Calculated properties

[r2SCAN+rVV10] BaCaCdSb2 [Cmc21]: frequency of the highest phonon mode = 219 1/cm, average phonon frequency = 107 1/cm, T_D derived from the average phonon frequency = 206 K, largest phonon DOS gap = 0 1/cm, phonon zero-point energy E_ZP = 20.0 meV per atom, constant-volume specific heat (Cv, 298 K) = 0.228 J/(g K)
[DFT (r2SCAN)] SrZn2P2 [P-3m1]: frequency of the highest phonon mode = 323 1/cm, zone-center wavenumber ν_LO of the highest longitudinal mode = 321 1/cm, average phonon frequency = 183 1/cm, T_D derived from the average phonon frequency = 351 K, largest phonon DOS gap = 35 1/cm, phonon zero-point energy E_ZP = 34.0 meV per atom
[DFT (r2SCAN)] Co3S4 [Fd-3m]: frequency of the highest phonon mode = 405 1/cm, average phonon frequency = 275 1/cm, T_D derived from the average phonon frequency = 527 K, largest phonon DOS gap = 0 1/cm, phonon zero-point energy E_ZP = 51.1 meV per atom, constant-volume specific heat (Cv, 298 K) = 0.490 J/(g K)
[DFT (r2SCAN)] O3SrTe [P21/c]: frequency of the highest phonon mode = 795 1/cm, zone-center wavenumber ν_LO of the highest longitudinal mode = 795 1/cm, average phonon frequency = 296 1/cm, T_D derived from the average phonon frequency = 567 K, largest phonon DOS gap = 263 1/cm, phonon zero-point energy E_ZP = 55.0 meV per atom